First-principles data

* monoclinic C₄H₄O₄ [P2₁/c]: r2SCAN+rVV10 distance to the convex hull 174 meV/atom, cohesive energy E_c 5.00 eV per atom, calculated density 1.78 g/cc
* orthorhombic LaCuO₃ [Pnma]: r²SCAN distance to the convex hull 0.0 meV/atom, cohesive energy E_c 5.54 eV per atom, calculated density 7.24 g/cc
* monoclinic LiTlCl₄ [C2/m]: r2SCAN+rVV10 distance to the convex hull 1 meV/atom, cohesive energy E_c 2.87 eV per atom, calculated density 4.11 g/cc, DFT+SOC formation energy -1.319 eV per atom
* tetragonal CaTe₂ [I4/mcm]: r2SCAN+rVV10 distance to the convex hull 46 meV/atom, cohesive energy E_c 3.65 eV per atom, calculated density 5.28 g/cc, DFT+SOC formation energy -1.231 eV per atom